DFT results

r²SCAN+U gives tetragonal Cr2VO6 in P42/mnm, #136 a volume of the conventional unit cell (Z = 2) of 173.3 Å³ and a volume per atom of 9.630 Å³.
PET-OMAD-S (machine-learned potential) predicts that tetragonal TaAu5 in P4/mmm, #123 has a volume of the conventional unit cell of 101.7 Å³ and a number of formula units Z of 1.
RPBE gives fcc Ti a volume of the conventional unit cell of 71.27 Å³ and a number of atoms in the cell of 4.
r²SCAN+rVV10 predicts that MgSn3As2Br2 in R3m has a volume of the conventional unit cell (hexagonal axes) of 675.6 Å³, a number of atoms in the cell of 24 and a volume per atom of 28.15 Å³.